With PET-OMAD-S (machine-learned potential), we obtain for RuPd$_3$Al$_4$ (Im$\bar{3}$m) a directionally averaged linear coefficient of thermal expansion (CTE) at 300 K of 12.20 ppm/K, an average Grüneisen parameter at 300 K of 2.267, a C$_p$(300 K) of 186.72 J/(mol K) and a S_298.15 of 230.32 J/(mol K).
With DFT (r2SCAN), we obtain for Y$_3$Ag$_3$Al$_8$ (Immm) a formation energy relative to the convex hull of 24 meV atom⁻¹, a cohesive energy per atom of 3.96 eV atom⁻¹, a density of states at the Fermi level of 0.30 per eV per atom, a band value of the electronic specific heat coefficient of 9.9 mJ/(mol K²) and a ρ of 4.95 g cm⁻³.
With DFT (r2SCAN), we obtain for SrPd4AlSn2 (R-3m) a formation energy relative to the convex hull of 80 meV atom⁻¹, a cohesive energy per atom of 4.24 eV atom⁻¹, a density of states at the Fermi level of 0.41 per eV per atom, a band value of the electronic specific heat coefficient of 7.76 mJ/(mol K²), a ρ of 8.04 g cm⁻³ and a SOC-corrected formation energy of -0.691 eV atom⁻¹.
Calculations on MgZnAl3 (P21/m) with DFT (r2SCAN) yield a formation energy relative to the convex hull of 106 meV atom⁻¹, a cohesive energy per atom of 2.74 eV atom⁻¹, a density of states at the Fermi level of 0.38 per eV per atom, a band value of the electronic specific heat coefficient of 4.50 mJ/(mol K²) and a ρ of 3.24 g cm⁻³.
With PBEsol+DMFT, we obtain for L12 VPd$_3$ (-1% (001) biaxial strain) a γ of 72.40 mJ/(mol K²).
Calculations on La$_3$Zn$_4$Ga$_2$ (C2/m) with DFT (r2SCAN) yield a formation energy relative to the convex hull of 28 meV atom⁻¹, a cohesive energy per atom of 3.12 eV atom⁻¹, a density of states at the Fermi level of 0.59 per eV per atom, a band value of the electronic specific heat coefficient of 12.42 mJ/(mol K²) and a ρ of 6.48 g cm⁻³.
With DFT (r2SCAN), we obtain for B2 ScAg (Pm-3m) an isochoric molar heat capacity at 50 K of 22.2 J/(mol K), an isochoric molar heat capacity at 100 K of 37.6 J/(mol K), an isochoric molar heat capacity at 200 K of 46.2 J/(mol K), an isochoric molar heat capacity at 298 K of 48.2 J/(mol K), an isochoric molar heat capacity at 600 K of 49.4 J/(mol K) and an isochoric molar heat capacity at 1000 K of 49.8 J/(mol K).
With DFT (r2SCAN), we obtain for SrHfPt (P4/nmm) a formation energy relative to the convex hull of 24 meV atom⁻¹, a cohesive energy per atom of 5.41 eV atom⁻¹, a density of states at the Fermi level of 0.76 per eV per atom, a band value of the electronic specific heat coefficient of 5.40 mJ/(mol K²), a ρ of 9.40 g cm⁻³ and a SOC-corrected formation energy of -0.796 eV atom⁻¹.
Calculations on Nb6MnAl2 (P-62m) with DFT (r2SCAN) yield a formation energy relative to the convex hull of 120 meV atom⁻¹, a cohesive energy per atom of 5.56 eV atom⁻¹, a density of states at the Fermi level of 0.75 per eV per atom, a band value of the electronic specific heat coefficient of 15.84 mJ/(mol K²) and a ρ of 7.23 g cm⁻³.
Calculations on Cs$_3$In$_2$Cl$_9$ (R$\bar{3}$c) with r2SCAN+rVV10 yield a vibrational contribution to the entropy at 50 K of 111 J/(mol K), a vibrational contribution to the entropy at 100 K of 258 J/(mol K), a vibrational contribution to the entropy at 200 K of 458 J/(mol K), a vibrational contribution to the entropy at 298 K of 589 J/(mol K), a vibrational contribution to the entropy at 600 K of 827 J/(mol K) and a vibrational contribution to the entropy at 1000 K of 1004 J/(mol K).
With DFT (r2SCAN), we obtain for CaZnSiO$_4$·H$_2$O (Cc) an isochoric molar heat capacity at 50 K of 20 J/(mol K), an isochoric molar heat capacity at 100 K of 62 J/(mol K), an isochoric molar heat capacity at 200 K of 119 J/(mol K), an isochoric molar heat capacity at 298 K of 154 J/(mol K), an isochoric molar heat capacity at 600 K of 201 J/(mol K) and an isochoric molar heat capacity at 1000 K of 223 J/(mol K).
Calculations on CsMnP2S7 (C2) with r2SCAN+rVV10 yield a formation energy relative to the convex hull of 0.0 meV atom⁻¹, a cohesive energy per atom of 3.68 eV atom⁻¹, a density of states at the Fermi level of 0.10 per eV per atom, a band value of the electronic specific heat coefficient of 2.8 mJ/(mol K²) and a ρ of 2.87 g cm⁻³.
Calculations on CN (Pnnm) with DFT (r2SCAN) yield an isochoric molar heat capacity at 50 K of 0.2 J/(mol K), an isochoric molar heat capacity at 100 K of 1.2 J/(mol K), an isochoric molar heat capacity at 200 K of 7.8 J/(mol K), an isochoric molar heat capacity at 298 K of 16.0 J/(mol K), an isochoric molar heat capacity at 600 K of 34.2 J/(mol K) and an isochoric molar heat capacity at 1000 K of 43.0 J/(mol K).
With DFT (r2SCAN), we obtain for La$_2$NiPdAs$_2$ (P$\bar{6}$m2) a formation energy relative to the convex hull of 48 meV atom⁻¹, a cohesive energy per atom of 4.99 eV atom⁻¹, a density of states at the Fermi level of 0.22 per eV per atom, a band value of the electronic specific heat coefficient of 3.06 mJ/(mol K²) and a ρ of 7.60 g cm⁻³.
Calculations on Zr$_3$AuAl$_3$Ge$_2$ (P$\bar{6}$2m) with DFT (r2SCAN) yield a formation energy relative to the convex hull of 92 meV atom⁻¹, a cohesive energy per atom of 4.97 eV atom⁻¹, a density of states at the Fermi level of 0.41 per eV per atom, a band value of the electronic specific heat coefficient of 8.55 mJ/(mol K²), a ρ of 7.20 g cm⁻³ and a SOC-corrected formation energy of -0.645 eV atom⁻¹.
Calculations on LaRhPt$_2$ (R$\bar{3}$m) with DFT (r2SCAN) yield a formation energy relative to the convex hull of 16 meV atom⁻¹, a cohesive energy per atom of 6.07 eV atom⁻¹, a density of states at the Fermi level of 0.66 per eV per atom, a band value of the electronic specific heat coefficient of 6.24 mJ/(mol K²), a ρ of 13.91 g cm⁻³ and a SOC-corrected formation energy of -0.878 eV atom⁻¹.
Calculations on ScNi$_4$Ga (F$\bar{4}$3m) with PBEsol+DMFT yield a γ of 13.524 mJ/(mol K²).
With DFT (r2SCAN), we obtain for SrMg$_2$Ge (P4/nmm) a formation energy relative to the convex hull of 79 meV atom⁻¹, a cohesive energy per atom of 2.67 eV atom⁻¹, a density of states at the Fermi level of 0.14 per eV per atom, a band value of the electronic specific heat coefficient of 1.36 mJ/(mol K²) and a ρ of 3.29 g cm⁻³.
Calculations on YScP$_2$ (P4/mmm) with DFT (LDA) yield a directionally averaged linear coefficient of thermal expansion (CTE) at 300 K of 9.235 ppm/K, an average Grüneisen parameter at 300 K of 1.482, a C$_p$(300 K) of 90.48 J/(mol K) and a S_298.15 of 100.92 J/(mol K).
With PBEsol+DMFT, we obtain for YCoBi₂ (P4/nmm) a γ of 23.312 mJ/(mol K²).
With DFT (r2SCAN), we obtain for PrAg₂Ge₂ (I4/mmm) a formation energy relative to the convex hull of 0.0 meV atom⁻¹, a density of states at the Fermi level of 0.22 per eV per atom, a band value of the electronic specific heat coefficient of 2.55 mJ/(mol K²) and a ρ of 8.13 g cm⁻³.
With PBEsol+DMFT, we obtain for a 2D sheet of ZrV$_2$Te$_6$ (C2/m) (1 layer thick) (remark: doubtful: the cells may differ in a second way, such as a distortion that only some of them made, so their differences needn't come from the stated change) a γ of 72.000 mJ/(mol K²).
With r2SCAN, harmonic, at constant volume, we obtain for elpasolite Cs$_2$KInF$_6$ a molar heat capacity at constant volume at 298 K (harmonic, r²SCAN) of 228 J/(mol K).
With PBEsol+DMFT, we obtain for V$_2$InO$_6$ (C2/m) (+0.75% (001) biaxial strain) a γ of 19.863 mJ/(mol K²).
Calculations on LaNiGeN (P4/nmm) with PBEsol+DMFT yield a γ of 5.092 mJ/(mol K²).
Calculations on ordered Mo$_2$Si$_{0.5}$Ge$_{0.5}$ (I422) with PBEsol+DMFT yield a γ of 7.611 mJ/(mol K²).
With DFT (r2SCAN), we obtain for Pt$_4$AuP (C2/c) a formation energy relative to the convex hull of 81 meV atom⁻¹, a cohesive energy per atom of 5.10 eV atom⁻¹, a density of states at the Fermi level of 0.42 per eV per atom, a band value of the electronic specific heat coefficient of 5.94 mJ/(mol K²), a ρ of 17.25 g cm⁻³ and a SOC-corrected formation energy of -0.147 eV atom⁻¹.
With DFT (r2SCAN), we obtain for Nb$_3$Al$_2$C (P4$_1$32) a Cp at 300 K of 128.4 J/(mol K), a specific heat capacity at 300 K of 0.372 J g⁻¹ K⁻¹ and a C$_{el}$ of 1.2 J/(mol K).
With r2SCAN, harmonic, at constant volume, we obtain for Ga(IO$_3$)$_3$ (P6$_3$) a molar heat capacity at constant volume at 298 K (harmonic, r²SCAN) of 247 J/(mol K).
Calculations on the (1 0 1) face of NbRh (P4/mmm) (film thickness 6.8 Å) with PBEsol+DMFT yield a γ of 6.816 mJ/(mol K²).
Calculations on RuCuP (F-43m) with PET-OMAD-S (machine-learned potential) yield a lowest ω$_{opt}$(Γ) (< 0 if imaginary) of 226.0 cm-1, a directionally averaged linear coefficient of thermal expansion (CTE) at 300 K of 8.626 ppm/K, an average Grüneisen parameter at 300 K of 1.852, a C$_p$(300 K) of 67.59 J/(mol K) and a S_298.15 of 79.98 J/(mol K).
With r2SCAN+U, quasi-harmonic to first order, at constant pressure, with the electrons' part, if any, we obtain for BaCu$_3$O$_4$ (Pm$\bar{3}$n) a heat capacity at constant pressure at 300 K (r2SCAN+U) of 177.6 J/(mol K).